Simulation summary

Gd2Pt [Pnma] by r2SCAN → resistivity × MFP, worst axis 29.3 ×10⁻¹⁶ Ω m², current spin polarization 15 %
HfRhIrGa [I-4m2] by r2SCAN → quadrupole asymmetry parameter for hafnium 0.00, electric field gradient (EFG) Vzz at rhodium nuclei 2.90 ×10²¹ V/m², quadrupole asymmetry parameter for rhodium 0.00
Mo4Y4O11 [Pbam] by r2SCAN+U → hole eff. mass (c direction) 1.8 m0
NiWTi2 [Fm-3m] by PET-OMat-S (machine-learned potential) (remark: without LO-TO splitting) → highest Γ-point phonon frequency 262 cm-1
SnRb6F12 [R-3] by r2SCAN → electric field gradient (EFG) Vzz at rubidium nuclei -4.23 ×10²¹ V/m², quadrupole asymmetry parameter for rubidium 0.68, magnitude of e²qQ/h at the Rb site 13.7 MHz, position of the highest-frequency peak in the rubidium NQR spectrum 7.34 MHz, electric field gradient (EFG) Vzz at tin nuclei 2.70 ×10²¹ V/m², quadrupole asymmetry parameter for tin 0.00
SiBr2Cl [C2/m] by DD-r2SCANH → calculated band gap 7.3 eV
Fe4CoAl [P4/mmm] by r2SCAN + SOC → μ_orb of Co (spins ∥ c) 0.065 Bohr magnetons, m_orb(Co) for M ∥ a 0.073 Bohr magnetons
Tl3SeBr [C2/m] by r2SCAN+rVV10 shifted to the HSE06 gap → refractive index n (λ → ∞) 3.06, ε∞ 9.34, refractive index n (λ = 589 nm) 3.56, long-wavelength Δn 0.277, optical birefringence at 589 nm 0.267, direct absorption onset at α = 1 μm⁻¹ 1.36 eV
double perovskite TiNd2MgO6 by BEEF-vdW → magnetic moment 0.6 μB/atom
IrCo6Fe5 [Cmmm] by r2SCAN → absolute value of the spin moment μS at the Fe site (SOC included) 3.07 Bohr magnetons, absolute value of the spin moment μS at the Co site (SOC included) 1.99 Bohr magnetons, absolute value of the spin moment μS at the Ir site (SOC included) 0.82 Bohr magnetons, net spin magnetic moment including spin–orbit interaction 26.82 μB per formula unit
Ba2Ca(HPO4)2(H2PO4)2 [P21/c], (011) surface, ending in H (out of BaHO2) over BaO2 (out of BaHO2) and HO by r2SCAN → γ_surf 0.4 J/m²
SnAsSe3, 2D sheet, bilayer, 180° twist, Se on top of Se by r2SCAN+D3(BJ) → length of lattice vector a 3.838 Å, average nearest-neighbor distance ⟨dNN⟩ 2.699 Å, geometric thickness (center to center of the outermost atoms) 16.82 Å, center-to-center interlayer distance 10.20 Å